Computed values

According to r²SCAN, Bi2GeO5 (Cmc21) has a Frohlich constant for electrons of 2.38, a stabilisation energy of the electron polaron of 115 meV, a polaron mass for electrons of 0.89 mₑ, a valence-band Fröhlich constant of 4.70, a hole polaron stabilization energy of 237 meV and an average LO phonon energy of 47 meV.
According to HSE, HfCuIn (P6$_3$mc) has a volume per atom of 18.8 Å³ per atom.
At the r2SCAN+rVV10 level, bcc Mo(110)/columbite CaNb$_2$O$_6$(010) shows a shortest nearest-neighbor distance across the interface of 2.08 Å and an interface dipole potential step ΔV of 0.247 eV.
At the r2SCAN+rVV10 level, C13H12N2O (P-1) shows a n(C 2p) per atom summed over filled states of 2.8, a C 2p-band center vs. VBM (occupied states) of -4.65 eV, a n(H 1s) per atom summed over filled states of 0.7, a H 1s-band center vs. VBM (occupied states) of -5.56 eV, a n(O 2p) per atom summed over filled states of 4.6 and an O 2p-band center vs. VBM (occupied states) of -2.87 eV.
At the r²SCAN level, BaMn2As2 (I4/mmm) (at 600 K) shows a frequency ω at which the normalized cumulative κ$_L$ of 100 nm grains reaches 50% of 62 cm^-1 and a frequency ω at which the normalized cumulative κ$_L$ of 100 nm grains reaches 90% of 176 cm^-1.
According to r2SCAN + spin-orbit coupling, p-type carriers in ZrGeO$_4$ (zirconium germanate) (I4$_1$/amd) has a S at carrier concentration 1e+18 cm⁻³ and T = 900 K of 856 μV K⁻¹, a S at carrier concentration 1e+19 cm⁻³ and T = 900 K of 658 μV K⁻¹, a S at carrier concentration 1e+20 cm⁻³ and T = 900 K of 460 μV K⁻¹ and a S at carrier concentration 1e+21 cm⁻³ and T = 900 K of 265 μV K⁻¹.
At the GGA-PBEsol level, In3GaP4 (Amm2) (+2.25% biaxial strain in the (001) plane) shows an effective mass of electrons of 0.05 mₑ.
According to GGA-PBEsol, CdHg$_2$Cu$_2$Te$_5$ (R3m) has a near-Fermi-level density of states (DOS, window half-width ≈ 0.2 eV) of 0.485 states/eV per atom.